Simulation summary

According to r²SCAN, ZrNiAl in P-62m (substrate: Al(111)) has an epitaxial strain on Al(111) (best simple match) of 18.0 %, a lattice mismatch strain on Al(111) (best symmetry-preserving match) of 18.0 %, an epitaxial strain on Al(111) (best simple symmetry-preserving lattice match) of 18.0 % and a minimum matching area on Al(111) within 2% lattice mismatch of 193 Å².